With r²SCAN+rVV10, we obtain for monoclinic Al<sub>2</sub>O<sub>3</sub> (100) grown on cubic CdS (100) a work of separation of 0.526 J/m², a shortest distance across of 2.36 Å and an interface dipole of -0.165 eV.

Calculations on R-3m CaCN2(01-12) on Cmcm Ta3N5(001) with r²SCAN+rVV10 yield a work of separation of 1.35 J/m², a shortest distance across of 2.20 Å and an interface dipole of -1.13 eV.

With r²SCAN+rVV10, we obtain for InAs (110) grown on ZrS<sub>3</sub> (001) a work of separation of 0.226 J/m², a shortest distance across of 2.29 Å and an interface dipole of -0.728 eV.

Calculations on MgAl<sub>2</sub>O<sub>4</sub> (001) (spinel type) covered by Sn (100) with r²SCAN+rVV10 (remark: this method failed a lab check: a work of adhesion's change between two substrates) yield a work of separation of 0.41 J/m², a work of adhesion (at most twice the metal's surface energy) of 0.41 J/m² and a contact angle of 108 degrees.

With r²SCAN+rVV10, we obtain for Ti<sub>3</sub>Se<sub>4</sub> (11-20) grown on TiS<sub>2</sub> (0001) (remark: this method failed a lab check: work of separation) a work of separation of 0.36 J/m².

Calculations on KCl (100) grown on InTaO<sub>4</sub> (010) with r²SCAN+rVV10 yield a work of separation of 0.486 J/m², a shortest distance across of 2.59 Å and an interface dipole of -1.52 eV.

With r²SCAN+rVV10, we obtain for Pt(001) on Ti-ended PbTiO3(100) (tetragonal perovskite structure) (remark: this method failed a lab check: a work of adhesion's change between two substrates) a work of separation of 1.37 J/m², a work of adhesion (at most twice the metal's surface energy) of 1.37 J/m² and a contact angle of 117 degrees.

Calculations on Si (100) grown on CaPtF<sub>6</sub> (11-20) with r²SCAN+rVV10 yield a work of separation of 4.03 J/m², a shortest distance across of 1.60 Å and an interface dipole of -0.907 eV.

With r²SCAN+rVV10, we obtain for BaMg<sub>2</sub>P<sub>2</sub> (0001) grown on rhombohedral Ga<sub>2</sub>O<sub>3</sub> (0001) a work of separation of 1.94 J/m², a shortest distance across of 1.99 Å and an interface dipole of -0.40 eV.

With r²SCAN+rVV10, we obtain for Ba<sub>2</sub>ZnO<sub>3</sub> (001) grown on SrTiO<sub>3</sub> (100) a work of separation of 2.40 J/m², a shortest distance across of 1.84 Å and an interface dipole of -2.35 eV.

With r²SCAN+rVV10, we obtain for TiAl-terminated Ti<sub>3</sub>AlN (111) (antiperovskite type) covered by Tl (0001) a work of separation of 2.01 J/m², a work of adhesion (at most twice the metal's surface energy) of 0.938 J/m², a contact angle of 0 degrees and a spacing of 2.42 Å.

With r²SCAN+rVV10, we obtain for La<sub>2</sub>SiO<sub>5</sub> (10-1) grown on Sr<sub>3</sub>GeO (100) a work of separation of 0.898 J/m², a shortest distance across of 2.46 Å and an interface dipole of 0.152 eV.